Computed values

## MnNpO5Pb [P-1]
r2SCAN+U results
electrons per atom (filled shells, Np 6d): 1.7
band centre from the valence band top (filled shells, Np 6d): -4.15 eV
electrons per atom (filled shells, Np 5f): 3.6
band centre from the valence band top (filled shells, Np 5f): -2.07 eV
electrons per atom (filled shells, O 2p): 4.7
band centre from the valence band top (filled shells, O 2p): -3.01 eV

## C3H18N9O8Ta [Pc]
r2SCAN+rVV10 results
electrons per atom (filled shells, Ta 5d): 2.2
band centre from the valence band top (filled shells, Ta 5d): -3.64 eV
electrons per atom (filled shells, C 2p): 1.8
band centre from the valence band top (filled shells, C 2p): -6.75 eV
electrons per atom (filled shells, O 2p): 4.4
band centre from the valence band top (filled shells, O 2p): -3.27 eV

## Ge13Rh4Tb3 [Pm-3n]
r²SCAN results
electrons per atom (filled shells, Ge 4p): 2.6
band centre from the Fermi level (filled shells, Ge 4p): -3.55 eV

## In4PdRhSr2 [Amm2]
r²SCAN results
electrons per atom (filled shells, In 5p): 2.3
band centre from the Fermi level (filled shells, In 5p): -2.48 eV

## AuBr4Cs8I3 [R-3m]
r2SCAN+rVV10 results
electrons per atom (filled shells, Cs 5p): 6.0
band centre from the valence band top (filled shells, Cs 5p): -7.30 eV
electrons per atom (filled shells, Au 5d): 10
band centre from the valence band top (filled shells, Au 5d): -0.86 eV
electrons per atom (filled shells, I 5p): 5.8
band centre from the valence band top (filled shells, I 5p): -0.81 eV

## CsF6TcTl [P42nm]
r²SCAN results
electrons per atom (filled shells, Tc 4d): 4.5
band centre from the valence band top (filled shells, Tc 4d): -3.16 eV
electrons per atom (filled shells, F 2p): 5.6
band centre from the valence band top (filled shells, F 2p): -3.98 eV

## AlSe2Tl [C2/c]
r2SCAN+rVV10 results
electrons per atom (filled shells, Tl 6s): 1.9
band centre from the valence band top (filled shells, Tl 6s): -4.42 eV
electrons per atom (filled shells, Tl 6p): 0.9
electrons per atom (filled shells, Al 3p): 1.7
electrons per atom (filled shells, Se 4p): 4.6
band centre from the valence band top (filled shells, Se 4p): -2.28 eV

## CrNb2Te4 [C2/m]
r²SCAN results
electrons per atom (filled shells, Te 5p): 4.3
band centre from the Fermi level (filled shells, Te 5p): -3.40 eV

## BaCuCo2Cl8 [P-1]
r2SCAN+U+rVV10 results
electrons per atom (filled shells, Ba 5p): 6.0
band centre from the valence band top (filled shells, Ba 5p): -12.11 eV
electrons per atom (filled shells, Cu 3d): 9.4
band centre from the valence band top (filled shells, Cu 3d): -2.28 eV
electrons per atom (filled shells, Co 3d): 7.2
band centre from the valence band top (filled shells, Co 3d): -3.35 eV

## NiPS3 [C2/m]
r2SCAN+rVV10 results
electrons per atom (filled shells, Ni 3d): 8.5
band centre from the valence band top (filled shells, Ni 3d): -2.18 eV
electrons per atom (filled shells, P 3p): 2.9
electrons per atom (filled shells, S 3p): 4.6
band centre from the valence band top (filled shells, S 3p): -3.17 eV

## NiO6RhRu [P-31c]
r2SCAN+U results
electrons per atom (filled shells, O 2p): 4.8
band centre from the valence band top (filled shells, O 2p): -3.61 eV

## CdMg30O32Zn [P4/mmm]
r²SCAN results
electrons per atom (filled shells, Cd 4d): 9.9
band centre from the valence band top (filled shells, Cd 4d): -6.88 eV
electrons per atom (filled shells, Zn 3d): 9.9
band centre from the valence band top (filled shells, Zn 3d): -4.58 eV
electrons per atom (filled shells, O 2p): 5.5
band centre from the valence band top (filled shells, O 2p): -2.58 eV

## Br5ClCs2Pu [Cm]
r2SCAN+U results
electrons per atom (filled shells, Cs 5p): 6.0
band centre from the valence band top (filled shells, Cs 5p): -6.63 eV
electrons per atom (filled shells, Pu 6d): 2.3
electrons per atom (filled shells, Pu 5f): 4.9
band centre from the valence band top (filled shells, Pu 5f): -1.62 eV
electrons per atom (filled shells, Br 4p): 5.4

## Li8O6Rh [R-3]
r²SCAN results
electrons per atom (filled shells, Rh 4d): 7.0
band centre from the valence band top (filled shells, Rh 4d): -3.36 eV
electrons per atom (filled shells, O 2p): 5.3
band centre from the valence band top (filled shells, O 2p): -2.94 eV

## Cu2Mg8Pd [Immm]
r²SCAN results
electrons per atom (filled shells, Pd 4d): 9.7
band centre from the Fermi level (filled shells, Pd 4d): -3.22 eV
electrons per atom (filled shells, Cu 3d): 9.9
band centre from the Fermi level (filled shells, Cu 3d): -3.18 eV

## ahlfeldite (NiSeO3·2H2O)
r2SCAN+U results
electrons per atom (filled shells, O 2p): 5.0
band centre from the valence band top (filled shells, O 2p): -3.37 eV